DFT results

Crystal, Symmetry, Case, Functional, Lowest zone-center optical phonon frequency (negative if imaginary) [cm^-1], "Relative permittivity εr (electronic contribution, averaged over directions)", Long-wavelength index of refraction (isotropic average)
perovskite BiInO3, "Pna21, #33", +2.4% (001) biaxial strain, DFT-r2SCAN, 49.71, 5.523, 2.350